Calculations on Al1 Pt4 Si1 (space group P4/nmm) with GGA-PBEsol yield a net magnetization of 0.0 μB per atom.
With r2SCAN+U, we obtain for F6 Fe1 Mn1 (space group I4/mmm) a ρ_calc of 3.24 g/cm³ and an energy above the convex hull of competing phases of 38 meV atom⁻¹.